{"compound": "Rb4ThO4", "space_group": "No. 12", "system": "for T = 300 K", "method": "r2SCAN", "median velocity of phonons carrying heat along the worst-conducting direction [km/s]": 1.1, "median heat-carrier lifetime in the least thermally conductive direction [ps]": 17}
{"compound": "CaLa4Al2", "space_group": "R-3m", "method": "r2SCAN", "width of the hyperbolic frequency range [eV]": 0.00, "mean imaginary dielectric constant ε₂ due to interband transitions at wavelengths of 800 to 2500 nm": 35}